Computed values

LiZrPdAl (P-43m); MACE-MPA-0 (machine-learned potential); volume of the unit cell 260.2 Å³; number of atoms in the cell 16
Sr2AgSb (Fm-3m); WC; volume of the unit cell 479.5 Å³; number of formula units Z 4
Mg2RhZn6 (P4_2/mnm); r²SCAN; volume of the unit cell 264.6 Å³; number of formula units Z 2
NaGaO2 (Pna21); r²SCAN; volume of the unit cell (Z = 4) 209.8 Å³
AuCuIn (I4mm); optB88-vdW; volume of the unit cell 107.5 Å³; number of formula units Z 2; volume per atom 17.92 Å³
Ca2AuN (Cmcm); PET-OMAD-S (machine-learned potential); volume of the unit cell 305.5 Å³; number of atoms in the cell 16
Ca2(CO3)F2 (Ama2); GGA-PBE; volume of the unit cell (32 atoms) 422.4 Å³; volume per atom 13.20 Å³
SnTe (R3m); r2SCAN+rVV10; volume of the unit cell (hexagonal axes) 191.6 Å³; number of atoms in the cell 6; volume per atom 31.93 Å³
LaPt2CuSi2 (P-3m1); r2SCAN+SOC; volume of the unit cell 106.5 Å³; number of formula units Z 1
Pb2FeTaO6 (Pmm2); GGA-PBE (remark: not the ground state); volume of the unit cell 133.9 Å³; number of atoms in the cell 10
SnSi5N8 (Pm); MACE-MPA-0 (machine-learned potential); volume of the unit cell (14 atoms) 160.9 Å³; volume per atom 11.50 Å³
Nb5Pb2Te2 (I4/mmm); r2SCAN+rVV10; volume of the unit cell (18 atoms) 412.7 Å³
Fe6Rh5Pt (P2/m); r²SCAN; volume of the unit cell 162.4 Å³; number of atoms in the cell 12
MnFe2Al3 (P2/m); GGA-PBEsol; volume of the unit cell 71.19 Å³; number of formula units Z 1
BaNi4O8 (R-3m); GGA-PBEsol; volume of the unit cell (hexagonal axes) 514.5 Å³; number of formula units Z 3
CdHg3Te4 (Amm2); Stillinger-Weber (force field); volume of the unit cell 583.2 Å³; number of formula units Z 2
YGdO3 (P3m1); GGA-PBEsol; volume of the unit cell (Z = 1) 67.82 Å³
CsTaSe3 (P6_3mc); PET-OMat-S (machine-learned potential); volume of the unit cell 329.5 Å³; number of formula units Z 2
CdZnTe2 (R3m); r2SCAN+D3; volume of the unit cell (hexagonal axes) 375.2 Å³; number of formula units Z 3
Zr2ZnIn3 (Cmmm); r²SCAN; volume of the unit cell 250.0 Å³; number of formula units Z 2
SnC2N2S2 (P-1); rVV10; volume of the unit cell 274.8 Å³; number of atoms in the cell 14; volume per atom 19.63 Å³
ordered In0.5Ga0.5As0.5Sb0.5 (P4/mmm); HSE; volume of the unit cell (4 atoms) 93.90 Å³
LaRhP (P6_3/mmc); r²SCAN; volume of the unit cell (Z = 2) 123.9 Å³
ordered Hf0.5Zr0.5 (R-3m); GGA-PBEsol; volume of the unit cell (hexagonal axes, 6 atoms) 131.2 Å³; volume per atom 21.86 Å³
MnFeSiO4 (Pnma); r2SCAN+U; volume of the unit cell (28 atoms) 318.4 Å³; volume per atom 11.37 Å³
Pd2TeSe6 (P-31m); GGA-PBEsol; volume of the unit cell (Z = 1) 187.2 Å³
SnGeSi (Imm2); GGA-PBEsol; volume of the unit cell (Z = 4) 304.5 Å³; volume per atom 25.38 Å³
Ti2CP (P6_3/mmc); LAK; volume of the unit cell (8 atoms) 103.1 Å³
YGaH2 (Cmcm); r2SCAN+rVV10; volume of the unit cell 190.1 Å³; number of atoms in the cell 16; volume per atom 11.88 Å³
Ti12Si17As7 (Amm2); r²SCAN; volume of the unit cell (72 atoms) 1084 Å³
Th7B2C3 (Pm); GGA-PBE; volume of the unit cell (Z = 1) 260.3 Å³
gamma-Ge3N4; PET-OMAD-S (machine-learned potential); volume of the unit cell (56 atoms) 556.7 Å³; volume per atom 9.941 Å³